Simulation summary

DFT-PBEsol run on Si₃Ge₂Sn(11-20) surface [P3m1, no. 156], H-capped slab of thickness 6.0 Å finished: distance between the film's outermost nuclei other than H = 4.333 Å, shortest distance between two atoms other than H = 2.350 Å
DFT-PBEsol run on wurtzite SiC(10-10) surface, H-capped slab of thickness 5.3 Å finished: distance between the film's outermost nuclei other than H = 3.506 Å, shortest distance between two atoms other than H = 1.873 Å